Ba$_2$Mg$_3$Cu$_2$ (#12)
functional: r2SCAN meta-GGA
E$_{hull}$: 70 meV atom⁻¹
atomisation energy per atom: 2.45 eV atom⁻¹
total density of states (TDOS) at E$_F$: 0.60 per eV per atom
γ$_{bare}$: 9.87 mJ/(mol K²)
crystallographic density D$_x$: 4.05 g/cc

BaSr$_3$Cu$_2$Co$_2$O$_{12}$ (#35)
functional: r²SCAN+U
E$_{hull}$: 130 meV atom⁻¹
total density of states (TDOS) at E$_F$: 0.47 per eV per atom
γ$_{bare}$: 22.2 mJ/(mol K²)
crystallographic density D$_x$: 6.01 g/cc

Ag$_2$AuZn$_2$ (#71)
functional: r2SCAN meta-GGA
E$_{hull}$: 80 meV atom⁻¹
atomisation energy per atom: 2.47 eV atom⁻¹
total density of states (TDOS) at E$_F$: 0.25 per eV per atom
γ$_{bare}$: 3.00 mJ/(mol K²)
crystallographic density D$_x$: 10.86 g/cc
heat of formation with spin-orbit effects included: -0.050 eV atom⁻¹

Tm(SO$_4$)(OH) (#14)
functional: r2SCAN meta-GGA
C$_v$(50 K): 20.8 J/(mol K)
C$_v$(100 K): 52.0 J/(mol K)
C$_v$(200 K): 95.2 J/(mol K)
C$_v$(298 K): 123.2 J/(mol K)
C$_v$(600 K): 164.0 J/(mol K)
C$_v$(1000 K): 180.8 J/(mol K)

Hf2TiAlC4 (Pmmm)
functional: PET-OMAD-S (machine-learned potential)
lowest zone-center optical phonon frequency (negative if imaginary): 111.2 cm^-1
coefficient of linear expansion at room temperature averaged over the three principal axes: 8.438 10⁻⁶/K
thermodynamic Grüneisen parameter γ$_{th}$ at room temperature: 2.072
C$_p$ at room temperature: 154.64 J/(mol K)
entropy (298.15 K): 151.44 J/(mol K)

AgPtAsO6 (P-31c)
functional: r2SCAN meta-GGA
phonon entropy S$_{ph}$(50 K): 12.6 J/(mol K)
phonon entropy S$_{ph}$(100 K): 42.3 J/(mol K)
phonon entropy S$_{ph}$(200 K): 108.0 J/(mol K)
phonon entropy S$_{ph}$(298 K): 166.5 J/(mol K)
phonon entropy S$_{ph}$(600 K): 298.8 J/(mol K)
phonon entropy S$_{ph}$(1000 K): 407.7 J/(mol K)

WFeB (#62)
functional: r2SCAN meta-GGA
phonon entropy S$_{ph}$(50 K): 3.0 J/(mol K)
phonon entropy S$_{ph}$(100 K): 15.3 J/(mol K)
phonon entropy S$_{ph}$(200 K): 42.0 J/(mol K)
phonon entropy S$_{ph}$(298 K): 63.9 J/(mol K)
phonon entropy S$_{ph}$(600 K): 110.1 J/(mol K)
phonon entropy S$_{ph}$(1000 K): 147.0 J/(mol K)

Ag$_6$MnTaSe$_8$ (#216)
functional: r²SCAN, harmonic
high-to-low edge ratio of the lowest-lying vibrational band gap at the r2SCAN level (1 if no gap opens): 1.24
r2SCAN-calculated energy of zero-point motion: 23.6 meV atom⁻¹
vib. entropy (298 K, r2SCAN): 696 J/(mol K)

Zn$_4$H$_2$SCl$_4$ (#36)
functional: r²SCAN, harmonic, at constant volume
constant-volume heat capacity at 298 K (r2SCAN, harmonic approximation): 222 J/(mol K)

Hf3ZrH8 (I4/mmm)
functional: r2SCAN meta-GGA
coefficient of linear expansion at room temperature averaged over the three principal axes: 5.591 10⁻⁶/K
thermodynamic Grüneisen parameter γ$_{th}$ at room temperature: 1.351
C$_p$ at room temperature: 118.98 J/(mol K)
entropy (298.15 K): 155.6 J/(mol K)

CsCOF$_3$ (#14)
functional: r2SCAN meta-GGA
phonon entropy S$_{ph}$(50 K): 45.6 J/(mol K)
phonon entropy S$_{ph}$(100 K): 88.8 J/(mol K)
phonon entropy S$_{ph}$(200 K): 144.0 J/(mol K)
phonon entropy S$_{ph}$(298 K): 183.6 J/(mol K)
phonon entropy S$_{ph}$(600 K): 267.6 J/(mol K)
phonon entropy S$_{ph}$(1000 K): 337.8 J/(mol K)

Ti2CrCoPt2Al2 (F222)
functional: PBEsol+DMFT
γ: 17.712 mJ/(mol K²)

Co2AuGe4 (R-3m)
functional: r2SCAN meta-GGA
E$_{hull}$: 47 meV atom⁻¹
atomisation energy per atom: 4.07 eV atom⁻¹
total density of states (TDOS) at E$_F$: 0.42 per eV per atom
γ$_{bare}$: 6.86 mJ/(mol K²)
crystallographic density D$_x$: 9.35 g/cc
heat of formation with spin-orbit effects included: -0.017 eV atom⁻¹

Mn(AsF$_6$)$_2$ (#122)
functional: r²SCAN+U
phonon entropy S$_{ph}$(50 K): 51 J/(mol K)
phonon entropy S$_{ph}$(100 K): 122 J/(mol K)
phonon entropy S$_{ph}$(200 K): 250 J/(mol K)
phonon entropy S$_{ph}$(298 K): 356 J/(mol K)
phonon entropy S$_{ph}$(600 K): 580 J/(mol K)
phonon entropy S$_{ph}$(1000 K): 764 J/(mol K)

DyCo(CN)$_6$ (#194)
functional: r2SCAN meta-GGA
C$_v$(50 K): 53 J/(mol K)
C$_v$(100 K): 113 J/(mol K)
C$_v$(200 K): 195 J/(mol K)
C$_v$(298 K): 239 J/(mol K)
C$_v$(600 K): 288 J/(mol K)
C$_v$(1000 K): 315 J/(mol K)

Nb4CuGa (I422)
functional: PBEsol+DMFT
γ: 12.648 mJ/(mol K²)

Zr$_3$Co$_3$Zn$_2$Hg (#38), Pm-type order, 50% pairs of dissimilar atoms
functional: PBEsol+DMFT
γ: 25.209 mJ/(mol K²)

Hf$_3$Zr$_3$FeBi$_2$ (#189)
functional: PBEsol+DMFT
γ: 25.920 mJ/(mol K²)

MAX-phase Cr$_2$GeC, double counting: fixed, bands: pbesol, kelvin: 600
functional: PBEsol+DMFT at 600 K with a fixed double counting
smaller of the magnetic-ion shares of the valence and conduction band edge states in DMFT, taken as 0 when no gap exists or a wide band sets it: 0.00 %
electronic heat capacity coefficient by DMFT: 12.8 mJ/(mol K²)
expt.: Cr2GeC (Cr2AlC type, P63/mmc): Sommerfeld coefficient = 26.12 mJ/(mol K²) (specific heat)

W$_2$HfVN$_4$ (#160)
functional: PBEsol+DMFT
γ: 15.376 mJ/(mol K²)

Sc$_2$Ga (#194)
functional: r2SCAN meta-GGA
E$_{hull}$: 0.0 meV atom⁻¹
atomisation energy per atom: 4.17 eV atom⁻¹
total density of states (TDOS) at E$_F$: 0.80 per eV per atom
γ$_{bare}$: 5.70 mJ/(mol K²)
crystallographic density D$_x$: 4.34 g/cc

YRuIrSi2 (I-4m2)
functional: PBEsol+DMFT
γ: 3.810 mJ/(mol K²)

Ca$_5$Ga$_3$ (#140)
functional: r2SCAN meta-GGA
theoretical density at a temperature of 300 K: 2.87 g/cc
static bulk modulus B$_0$: 33 GPa
modulus of hydrostatic compression at a temperature of 0 K: 32 GPa
modulus of hydrostatic compression at a temperature of 300 K: 31 GPa
constant-pressure heat capacity at room temperature: 200.8 J/(mol K)
specific heat c at room temperature: 0.490 J g⁻¹ K⁻¹

La$_2$SbS$_5$ (#55)
functional: r2SCAN meta-GGA
E$_{hull}$: 10 meV atom⁻¹
atomisation energy per atom: 4.83 eV atom⁻¹
total density of states (TDOS) at E$_F$: 0.19 per eV per atom
γ$_{bare}$: 3.60 mJ/(mol K²)
crystallographic density D$_x$: 5.05 g/cc
heat of formation with spin-orbit effects included: -1.675 eV atom⁻¹

amorphous Si55Y36Mg9 oxide
functional: r²SCAN+rVV10
remark: a learned potential made the glass
S$_{vib}$(300 K): 2.00 k_B per atom
zero-point energy per atom: 87.3 meV atom⁻¹

Hf$_2$ZrNiPd$_3$As$_4$ (#6)
functional: r2SCAN meta-GGA
E$_{hull}$: 18 meV atom⁻¹
atomisation energy per atom: 5.11 eV atom⁻¹
total density of states (TDOS) at E$_F$: 0.09 per eV per atom
γ$_{bare}$: 2.3 mJ/(mol K²)
crystallographic density D$_x$: 9.67 g/cc
heat of formation with spin-orbit effects included: -0.848 eV atom⁻¹

Mg$_6$AgGa$_2$ (#12)
functional: r2SCAN meta-GGA
E$_{hull}$: 79 meV atom⁻¹
atomisation energy per atom: 2.17 eV atom⁻¹
total density of states (TDOS) at E$_F$: 0.31 per eV per atom
γ$_{bare}$: 6.66 mJ/(mol K²)
crystallographic density D$_x$: 3.71 g/cc

CeY$_2$PuP$_4$ (#10)
functional: r2SCAN meta-GGA
E$_{hull}$: 6 meV atom⁻¹
atomisation energy per atom: 5.38 eV atom⁻¹
total density of states (TDOS) at E$_F$: 0.53 per eV per atom
γ$_{bare}$: 9.92 mJ/(mol K²)
crystallographic density D$_x$: 5.96 g/cc
heat of formation with spin-orbit effects included: -1.750 eV atom⁻¹

YNi$_3$B$_2$ (#191)
functional: PBEsol+DMFT
γ: 10.476 mJ/(mol K²)

antiperovskite Y$_3$AlC
functional: r²SCAN, quasi-harmonic to first order, at constant pressure, with the electrons' part, if any
heat capacity at constant pressure at room temperature (r2SCAN): 114.0 J/(mol K)

La3Ni2S6 (I4/mmm), -2.4% biaxial strain in the (001) plane
functional: PBEsol+DMFT
γ: 24.28 mJ/(mol K²)

Hf$_2$Zn$_3$Ga (#25)
functional: r2SCAN meta-GGA
E$_{hull}$: 6 meV atom⁻¹
atomisation energy per atom: 3.70 eV atom⁻¹
total density of states (TDOS) at E$_F$: 0.39 per eV per atom
γ$_{bare}$: 5.46 mJ/(mol K²)
crystallographic density D$_x$: 10.43 g/cc
heat of formation with spin-orbit effects included: -0.369 eV atom⁻¹